DFT results

We ran r²SCAN on GdI4 in #12 and found that its conventional cell volume (20 atoms) is 1244 Å³. We ran r2SCAN+rVV10 on Na3BiSe3 in #198 and found that its unit cell volume is 700.8 Å³ and its number of atoms in the cell is 28. We ran TPSS on MgY3N in #221 and found that its unit cell volume is 115.3 Å³ and its number of formula units Z is 1. We ran r2SCAN+D3(BJ) on MgSnO3 in #63 and found that its volume of the unit cell (20 atoms) is 213.9 Å³ and its volume per atom is 10.69 Å³.